DFT results

We ran r2SCAN on BaRh2P2 in C2/c and found that its 5d-projected local density of states at the Fermi level per eV per barium atom is 0.27, its 4d-projected local density of states at the Fermi level per eV per rhodium atom is 0.40 and its 3p-projected local density of states at the Fermi level per eV per phosphorus atom is 0.24. When DyNi4Si in Cmmm, #65 is calculated with r2SCAN, the 5d-projected local density of states at the Fermi level per eV per dysprosium atom is 0.43, the 3d-projected local density of states at the Fermi level per eV per nickel atom is 0.54 and the 3p-projected local density of states at the Fermi level per eV per silicon atom is 0.36. We ran r²SCAN+rVV10 on La4BiNS2 in Cmcm, #63 and found that its 5d-projected local density of states at the Fermi level per eV per lanthanum atom is 0.68, its 4f-projected local density of states at the Fermi level per eV per lanthanum atom is 0.10, its 6s-projected local density of states at the Fermi level per eV per bismuth atom is 0.007, its 6p-projected local density of states at the Fermi level per eV per bismuth atom is 0.049, its 2p-projected local density of states at the Fermi level per eV per nitrogen atom is 0.16 and its 3p-projected local density of states at the Fermi level per eV per sulfur atom is 0.038. When Ba5Ga3 in I4/mcm, #140 is calculated with r2SCAN, the 5d-projected local density of states at the Fermi level per eV per barium atom is 0.81, the 4s-projected local density of states at the Fermi level per eV per gallium atom is 0.013 and the 4p-projected local density of states at the Fermi level per eV per gallium atom is 1.07. We ran r2SCAN on Pd13Ga2 in P-1, #2 and found that its 4d-projected local density of states at the Fermi level per eV per palladium atom is 1.19, its 4s-projected local density of states at the Fermi level per eV per gallium atom is 0.082 and its 4p-projected local density of states at the Fermi level per eV per gallium atom is 0.17. When Ti3Pt7 in C2/m is calculated with r2SCAN, the 3d-projected local density of states at the Fermi level per eV per titanium atom is 0.84 and the 5d-projected local density of states at the Fermi level per eV per platinum atom is 0.18. When PtCu3Zn in C2/m is calculated with r2SCAN, the 5d-projected local density of states at the Fermi level per eV per platinum atom is 0.28, the 3d-projected local density of states at the Fermi level per eV per copper atom is 0.11 and the 3d-projected local density of states at the Fermi level per eV per zinc atom is 0.009. When Mg10Ag3Au3 in P-62m, #189 is calculated with r2SCAN, the 4d-projected local density of states at the Fermi level per eV per silver atom is 0.019 and the 5d-projected local density of states at the Fermi level per eV per gold atom is 0.030. We ran r2SCAN on platinum(IV) selenide (PtSe2) in Cmcm, #63 and found that its 5d-projected local density of states at the Fermi level per eV per platinum atom is 0.24 and its 4p-projected local density of states at the Fermi level per eV per selenium atom is 0.28. When Sc2Mn3Si5 in Ibam, #72 is calculated with r2SCAN, the 3d-projected local density of states at the Fermi level per eV per scandium atom is 0.24, the 3d-projected local density of states at the Fermi level per eV per manganese atom is 0.42 and the 3p-projected local density of states at the Fermi level per eV per silicon atom is 0.073. We ran r2SCAN on LaRh3Bi2 in P21/m and found that its 5d-projected local density of states at the Fermi level per eV per lanthanum atom is 0.35, its 4f-projected local density of states at the Fermi level per eV per lanthanum atom is 0.064, its 4d-projected local density of states at the Fermi level per eV per rhodium atom is 0.64, its 6s-projected local density of states at the Fermi level per eV per bismuth atom is 0.040 and its 6p-projected local density of states at the Fermi level per eV per bismuth atom is 0.40. We ran r2SCAN on Ti8C4ON3 in R-3m, #166 and found that its 3d-projected local density of states at the Fermi level per eV per titanium atom is 0.60, its 2p-projected local density of states at the Fermi level per eV per carbon atom is 0.096, its 2p-projected local density of states at the Fermi level per eV per oxygen atom is 0.11 and its 2p-projected local density of states at the Fermi level per eV per nitrogen atom is 0.11. When HfZrTiNi3PdAs4 in Pm, #6 is calculated with r2SCAN, the 4p-projected local density of states at the Fermi level per eV per arsenic atom is 0.060. When Gd2YIrAu2In3 in Amm2, #38 is calculated with r2SCAN, the 5d-projected local density of states at the Fermi level per eV per gadolinium atom is 0.68, the 4f-projected local density of states at the Fermi level per eV per gadolinium atom is 0.038, the 4d-projected local density of states at the Fermi level per eV per yttrium atom is 0.74, the 5d-projected local density of states at the Fermi level per eV per iridium atom is 0.45, the 5d-projected local density of states at the Fermi level per eV per gold atom is 0.059 and the 5s-projected local density of states at the Fermi level per eV per indium atom is 0.025. We ran r2SCAN on FeIrZn in Imm2, #44 and found that its 3d-projected local density of states at the Fermi level per eV per iron atom is 0.94, its 5d-projected local density of states at the Fermi level per eV per iridium atom is 0.46 and its 3d-projected local density of states at the Fermi level per eV per zinc atom is 0.019. When CaCoB4 in Pbam, #55 is calculated with r2SCAN, the 3d-projected local density of states at the Fermi level per eV per calcium atom is 0.048, the 3d-projected local density of states at the Fermi level per eV per cobalt atom is 0.42 and the 2p-projected local density of states at the Fermi level per eV per boron atom is 0.073. When LaY3Ni2 in C2/m, #12 is calculated with r2SCAN, the 5d-projected local density of states at the Fermi level per eV per lanthanum atom is 0.97, the 4f-projected local density of states at the Fermi level per eV per lanthanum atom is 0.083, the 4d-projected local density of states at the Fermi level per eV per yttrium atom is 0.96 and the 3d-projected local density of states at the Fermi level per eV per nickel atom is 0.34. We ran r2SCAN on Sc4FeGe8 in Pmm2, #25 and found that its 3d-projected local density of states at the Fermi level per eV per scandium atom is 0.42, its 3d-projected local density of states at the Fermi level per eV per iron atom is 0.81, its 4s-projected local density of states at the Fermi level per eV per germanium atom is 0.028 and its 4p-projected local density of states at the Fermi level per eV per germanium atom is 0.20. We ran r2SCAN on Zr6AgO in P-1 and found that its 4d-projected local density of states at the Fermi level per eV per zirconium atom is 0.94, its 4d-projected local density of states at the Fermi level per eV per silver atom is 0.13 and its 2p-projected local density of states at the Fermi level per eV per oxygen atom is 0.034. When ScPd7P2 in I4/mmm, #139 is calculated with r2SCAN, the 3d-projected local density of states at the Fermi level per eV per scandium atom is 0.17, the 4d-projected local density of states at the Fermi level per eV per palladium atom is 0.29 and the 3p-projected local density of states at the Fermi level per eV per phosphorus atom is 0.54. We ran r2SCAN on Sc6Rh5Pd in Immm, #71 and found that its 3d-projected local density of states at the Fermi level per eV per scandium atom is 0.36, its 4d-projected local density of states at the Fermi level per eV per rhodium atom is 0.38 and its 4d-projected local density of states at the Fermi level per eV per palladium atom is 0.32. We ran r2SCAN on Sc2Pt9In in P4/mmm, #123 and found that its 3d-projected local density of states at the Fermi level per eV per scandium atom is 0.21, its 5d-projected local density of states at the Fermi level per eV per platinum atom is 0.81, its 5s-projected local density of states at the Fermi level per eV per indium atom is 0.11 and its 5p-projected local density of states at the Fermi level per eV per indium atom is 0.11. When Y2Zn3Sn in Pmm2, #25 is calculated with r2SCAN, the 4d-projected local density of states at the Fermi level per eV per yttrium atom is 1.33, the 3d-projected local density of states at the Fermi level per eV per zinc atom is 0.018, the 5s-projected local density of states at the Fermi level per eV per tin atom is 0.010 and the 5p-projected local density of states at the Fermi level per eV per tin atom is 0.24. We ran r2SCAN on La2Ru3 in Fdd2 and found that its 5d-projected local density of states at the Fermi level per eV per lanthanum atom is 0.27, its 4f-projected local density of states at the Fermi level per eV per lanthanum atom is 0.033 and its 4d-projected local density of states at the Fermi level per eV per ruthenium atom is 0.45.